DFT results

At the r2SCAN level, rhombohedral Co3NiSb12 (R-3, no. 148) shows a states at the Fermi level per eV per atom of its element (Co 3d) of 0.52, a states at the Fermi level per eV per atom of its element (Ni 3d) of 0.57, a states at the Fermi level per eV per atom of its element (Sb 5s) of 0.053 and a states at the Fermi level per eV per atom of its element (Sb 5p) of 0.14. According to r2SCAN, orthorhombic RhIr2 (Immm, no. 71) has a states at the Fermi level per eV per atom of its element (Rh 4d) of 0.85 and a states at the Fermi level per eV per atom of its element (Ir 5d) of 0.88. According to r2SCAN, hexagonal Zr6IrGa2 (P-62m, no. 189) has a states at the Fermi level per eV per atom of its element (Zr 4d) of 1.27, a states at the Fermi level per eV per atom of its element (Ir 5d) of 0.40, a states at the Fermi level per eV per atom of its element (Ga 4s) of 0.021 and a states at the Fermi level per eV per atom of its element (Ga 4p) of 0.33. At the r2SCAN level, orthorhombic TiVS2 (Pmma, no. 51) shows a states at the Fermi level per eV per atom of its element (Ti 3d) of 1.01, a states at the Fermi level per eV per atom of its element (V 3d) of 0.24 and a states at the Fermi level per eV per atom of its element (S 3p) of 0.057. At the r2SCAN level, tetragonal La3Ni2B2N3 (I4/mmm, no. 139) shows a states at the Fermi level per eV per atom of its element (La 5d) of 0.38, a states at the Fermi level per eV per atom of its element (La 4f) of 0.069, a states at the Fermi level per eV per atom of its element (Ni 3d) of 0.57, a states at the Fermi level per eV per atom of its element (B 2p) of 0.23 and a states at the Fermi level per eV per atom of its element (N 2p) of 0.092. At the r2SCAN level, tetragonal NbMnSi (P4/nmm, no. 129) shows a states at the Fermi level per eV per atom of its element (Nb 4d) of 0.74, a states at the Fermi level per eV per atom of its element (Mn 3d) of 0.54 and a states at the Fermi level per eV per atom of its element (Si 3p) of 0.080. At the r2SCAN level, orthorhombic Ti3Nb (Pmmn, no. 59) shows a states at the Fermi level per eV per atom of its element (Ti 3d) of 1.09 and a states at the Fermi level per eV per atom of its element (Nb 4d) of 0.83. At the r2SCAN level, Ti4Ni3 (R-3) shows a states at the Fermi level per eV per atom of its element (Ti 3d) of 0.82 and a states at the Fermi level per eV per atom of its element (Ni 3d) of 0.40. According to r2SCAN, Nb2GaC MAX phase (P63/mmc) has a states at the Fermi level per eV per atom of its element (Nb 4d) of 0.74, a states at the Fermi level per eV per atom of its element (Ga 4s) of 0.003, a states at the Fermi level per eV per atom of its element (Ga 4p) of 0.14 and a states at the Fermi level per eV per atom of its element (C 2p) of 0.066. According to r2SCAN, orthorhombic Li4Nd3Ge4 (Immm, no. 71) has a states at the Fermi level per eV per atom of its element (Nd 5d) of 0.37, a states at the Fermi level per eV per atom of its element (Ge 4s) of 0.008 and a states at the Fermi level per eV per atom of its element (Ge 4p) of 0.33. According to r2SCAN+rVV10, monoclinic La6Ge3SeS2 (C2/m, no. 12) has a states at the Fermi level per eV per atom of its element (La 5d) of 0.15, a states at the Fermi level per eV per atom of its element (La 4f) of 0.037, a states at the Fermi level per eV per atom of its element (Ge 4s) of 0.00, a states at the Fermi level per eV per atom of its element (Ge 4p) of 0.31, a states at the Fermi level per eV per atom of its element (Se 4p) of 0.046 and a states at the Fermi level per eV per atom of its element (S 3p) of 0.042. At the r2SCAN level, rhombohedral Y3ZrCo8 (R3m, no. 160) shows a states at the Fermi level per eV per atom of its element (Y 4d) of 0.36, a states at the Fermi level per eV per atom of its element (Zr 4d) of 0.58 and a states at the Fermi level per eV per atom of its element (Co 3d) of 1.03. At the r2SCAN level, orthorhombic La4NiAg3 (Pmm2, no. 25) shows a states at the Fermi level per eV per atom of its element (La 5d) of 1.20, a states at the Fermi level per eV per atom of its element (La 4f) of 0.11, a states at the Fermi level per eV per atom of its element (Ni 3d) of 0.31 and a states at the Fermi level per eV per atom of its element (Ag 4d) of 0.054. According to r2SCAN, UWC2 (Pnma) has a states at the Fermi level per eV per atom of its element (U 6d) of 0.15, a states at the Fermi level per eV per atom of its element (U 5f) of 1.50, a states at the Fermi level per eV per atom of its element (W 5d) of 0.38 and a states at the Fermi level per eV per atom of its element (C 2p) of 0.085. According to r2SCAN, Sr3Zn2Ga3 (Cmcm) has a states at the Fermi level per eV per atom of its element (Sr 4d) of 0.55, a states at the Fermi level per eV per atom of its element (Zn 3d) of 0.013, a states at the Fermi level per eV per atom of its element (Ga 4s) of 0.026 and a states at the Fermi level per eV per atom of its element (Ga 4p) of 0.86. At the r2SCAN level, Y4NiIr3 (Pmmm) shows a states at the Fermi level per eV per atom of its element (Y 4d) of 0.28, a states at the Fermi level per eV per atom of its element (Ni 3d) of 0.61 and a states at the Fermi level per eV per atom of its element (Ir 5d) of 0.32. At the r2SCAN level, trigonal SrZrRuO6 (P-31c, no. 163) shows a states at the Fermi level per eV per atom of its element (Sr 4d) of 0.081, a states at the Fermi level per eV per atom of its element (Zr 4d) of 0.076, a states at the Fermi level per eV per atom of its element (Ru 4d) of 1.92 and a states at the Fermi level per eV per atom of its element (O 2p) of 0.50. According to r2SCAN, hexagonal Ti6NiGa2 (P-62m, no. 189) has a states at the Fermi level per eV per atom of its element (Ti 3d) of 0.64, a states at the Fermi level per eV per atom of its element (Ni 3d) of 0.20, a states at the Fermi level per eV per atom of its element (Ga 4s) of 0.007 and a states at the Fermi level per eV per atom of its element (Ga 4p) of 0.15. At the r2SCAN+rVV10 level, orthorhombic ScSnSe3 (Cmc21, no. 36) shows a states at the Fermi level per eV per atom of its element (Sc 3d) of 0.12, a states at the Fermi level per eV per atom of its element (Sn 5s) of 0.22, a states at the Fermi level per eV per atom of its element (Sn 5p) of 0.099 and a states at the Fermi level per eV per atom of its element (Se 4p) of 0.15. According to r2SCAN, orthorhombic NbVGa (Imma, no. 74) has a states at the Fermi level per eV per atom of its element (Nb 4d) of 0.85, a states at the Fermi level per eV per atom of its element (V 3d) of 0.76, a states at the Fermi level per eV per atom of its element (Ga 4s) of 0.012 and a states at the Fermi level per eV per atom of its element (Ga 4p) of 0.12. According to r2SCAN, MnRh4Zn3 (Pmmm) has a states at the Fermi level per eV per atom of its element (Mn 3d) of 0.55, a states at the Fermi level per eV per atom of its element (Rh 4d) of 0.76 and a states at the Fermi level per eV per atom of its element (Zn 3d) of 0.019. According to r2SCAN, tetragonal Sc2Ru (I4/mmm, no. 139) has a states at the Fermi level per eV per atom of its element (Sc 3d) of 0.11 and a states at the Fermi level per eV per atom of its element (Ru 4d) of 0.040. At the r2SCAN level, tetragonal TmCo2Ge2 (I4/mmm, no. 139) shows a states at the Fermi level per eV per atom of its element (Tm 5d) of 0.36, a states at the Fermi level per eV per atom of its element (Co 3d) of 0.46, a states at the Fermi level per eV per atom of its element (Ge 4s) of 0.017 and a states at the Fermi level per eV per atom of its element (Ge 4p) of 0.14. At the r2SCAN level, tetragonal Hf3TcRu2 (P4/mmm, no. 123) shows a states at the Fermi level per eV per atom of its element (Hf 5d) of 0.21, a states at the Fermi level per eV per atom of its element (Tc 4d) of 0.48 and a states at the Fermi level per eV per atom of its element (Ru 4d) of 0.20. According to r2SCAN, LaNi2Cu (R3m) has a states at the Fermi level per eV per atom of its element (La 5d) of 0.67, a states at the Fermi level per eV per atom of its element (La 4f) of 0.051, a states at the Fermi level per eV per atom of its element (Ni 3d) of 0.74 and a states at the Fermi level per eV per atom of its element (Cu 3d) of 0.098. According to r2SCAN, tetragonal Pt7AlSn2 (I4/mmm, no. 139) has a states at the Fermi level per eV per atom of its element (Pt 5d) of 0.46, a states at the Fermi level per eV per atom of its element (Al 3p) of 0.21, a states at the Fermi level per eV per atom of its element (Sn 5s) of 0.065 and a states at the Fermi level per eV per atom of its element (Sn 5p) of 0.34. At the r2SCAN+rVV10 level, orthorhombic CsCe2Se5 (Cmcm, no. 63) shows a states at the Fermi level per eV per atom of its element (Ce 5d) of 0.023, a states at the Fermi level per eV per atom of its element (Ce 4f) of 3.99 and a states at the Fermi level per eV per atom of its element (Se 4p) of 0.015. At the r2SCAN level, tetragonal Ni12ZnAs3 (P4/mmm, no. 123) shows a states at the Fermi level per eV per atom of its element (Ni 3d) of 0.73, a states at the Fermi level per eV per atom of its element (Zn 3d) of 0.005, a states at the Fermi level per eV per atom of its element (As 4s) of 0.031 and a states at the Fermi level per eV per atom of its element (As 4p) of 0.31. At the r2SCAN level, Sc2HfRh3 (P4/mmm) shows a states at the Fermi level per eV per atom of its element (Sc 3d) of 0.47, a states at the Fermi level per eV per atom of its element (Hf 5d) of 0.58 and a states at the Fermi level per eV per atom of its element (Rh 4d) of 0.57. According to r2SCAN, Y2AgAu2 (P4/mbm) has a states at the Fermi level per eV per atom of its element (Y 4d) of 1.09, a states at the Fermi level per eV per atom of its element (Ag 4d) of 0.038 and a states at the Fermi level per eV per atom of its element (Au 5d) of 0.063. At the r2SCAN level, rhombohedral ordered CaHg0.75Cd0.25 (R-3m, no. 166) shows a states at the Fermi level per eV per atom of its element (Ca 3d) of 0.57, a states at the Fermi level per eV per atom of its element (Hg 5d) of 0.013 and a states at the Fermi level per eV per atom of its element (Cd 4d) of 0.006. At the r2SCAN level, FeSn3 (Cmce) shows a states at the Fermi level per eV per atom of its element (Fe 3d) of 0.71, a states at the Fermi level per eV per atom of its element (Sn 5s) of 0.056 and a states at the Fermi level per eV per atom of its element (Sn 5p) of 0.23.